{"formula": "triclinic TiVO4", "sg": "P1, triclinic", "xc": "r2SCAN+U", "magnetic moment [μB per formula unit]": 1.00}
{"formula": "triclinic YHf2NbO8", "sg": "P1, triclinic", "xc": "r2SCAN meta-GGA", "total magnetic moment [μB/formula unit]": 0.00}
{"formula": "trigonal CH", "sg": "P-3m1, trigonal", "xc": "r2SCAN meta-GGA", "magnetic moment [μB per formula unit]": 0.00}
{"formula": "orthorhombic RbSrSb", "sg": "Pnma, orthorhombic", "xc": "HSE06+D3", "total magnetic moment [μB/formula unit]": 0.00}
{"formula": "monoclinic Ge2TeS6", "sg": "C2/c, monoclinic", "xc": "r2SCAN+rVV10", "magnetic moment [μB per formula unit]": 0.00}
{"formula": "monoclinic CoPdNi4", "sg": "P2/m, monoclinic", "xc": "WC", "remark": "another spin order may be lower", "total magnetization [μB per formula unit]": 4.70}
{"formula": "TiIBr", "sg": "R3m", "xc": "HSE06+D3", "remark": "the magnetic order is undecided", "total magnetic moment [μB/formula unit]": 0.00}
{"formula": "tetragonal PdNiV", "sg": "P4/nmm, tetragonal", "xc": "GGA-PBEsol", "remark": "another spin order may be lower", "total spin moment per formula unit [μB]": 0.88}